r2SCAN+rVV10 gives Sn2SiS4 in Cm an average Bader charge of Sn of 1.08 e, an average Bader charge of Si of 2.67 e and an average Bader charge of S of -1.21 e.
r2SCAN with HSE06 band edges predicts that substitutional lanthanum on the barium site in double perovskite Ba₂MgWO₆ in Fm3̄m (remark: further charges may be stable) has a ZPL (h⁺ capture at q = 0) of 3.62 eV, a reorganisation energy λ for hole capture by a centre of charge 0 of 0.93 eV, a mean phonon energy of the q → q + 1 hole-capture transition with q = 0 of 75 meV, a lower-bound Huang-Rhys factor for capture of a hole by the defect with charge 0 of 12.4, a classical activation energy for non-radiative capture of a hole by the defect with charge 0 of 1.96 eV and an emission maximum assuming radiative hole capture by a center of charge 0 of 2.69 eV.
r2SCAN+SOC predicts that In₂Al₄N₃As₃ in P3m1 has a mean atomic volume of 18 Å³ per atom.
self-consistent phonons (a learned potential corrected by r2SCAN, on DFT's structure as the potential relaxed it when warm) gives Sc2InS in R-3m (temperature: 300) a lowest static mode wavenumber in the superlattice at room temperature from SCPH using an r2SCAN-corrected machine-learned force field of 36 cm^-1, a static ω of the softest cell-doubling phonon (T = 300 K, SCPH, r²SCAN-corrected ML potential) of 39 cm^-1, a static SCPH frequency of the lowest zone-center optical mode at room temperature using an r2SCAN-corrected MLIP of 102 cm^-1, a σ^A (300 K, SCPH, r²SCAN-corrected MLIP, incl. zero-point motion) of 0.20, a volume at room temperature from SCPH with an r2SCAN-corrected machine-learned potential of 21.11 Å³ per atom and a vibrational contribution to the free energy at room temperature by SCPH with an interatomic potential corrected to the r2SCAN level of -12.8 meV per atom.
r2SCAN and r2SCAN+rVV10 gives Ba4TeSe3 in Pmmm a highest longitudinal-optic (LO) polar mode frequency of 169 cm^-1.
r2SCAN, with independent particles predicts that ErNi₂Si₂ in I4/mmm has a film k at 365 nm of 1.96 and a Re(ñ) of the film at 365 nm of 2.49.
DFT (r2SCAN) predicts that AlNb₃(AsO₄)₆ in R3 has a highest longitudinal-optic (LO) polar mode frequency of 1050 cm^-1.
DFT (r2SCAN) gives Ta₂InSe₂S₂ in Cc (Cc-type order, 71% pairs of dissimilar atoms) a formation energy per atom of -1.0 eV per atom.
DFT (r2SCAN) gives SrMgSn₂Se₄ in Cmmm (-1.5% equibiaxial strain in (100)) a R(589 nm) of 48.15 %, a refractive index at 589 nm of 3.809, an imaginary refractive index (589 nm) of 2.501, a refractive index at 193 nm of 1.585 and an imaginary refractive index (193 nm) of 1.884.
hybrid DFT (HSE06) predicts that KPtF₆ in R3̄ has a calculated minimum direct band gap of 1.34 eV.
hybrid DFT (HSE06) gives the (100) surface of Ca3Ga2As4 in Pnnm (ending in half a plane of Ca over Ga, from the bulk band edges) a surface ionization potential of 3.7 eV.
r2SCAN+rVV10 gives Sr2CaGeN in P4/mmm a 4d-projected local density of states at the Fermi level per eV per strontium atom of 0.37, a 3d-projected local density of states at the Fermi level per eV per calcium atom of 0.22, a 4s-projected local density of states at the Fermi level per eV per germanium atom of 0.008, a 4p-projected local density of states at the Fermi level per eV per germanium atom of 1.61 and a 2p-projected local density of states at the Fermi level per eV per nitrogen atom of 0.35.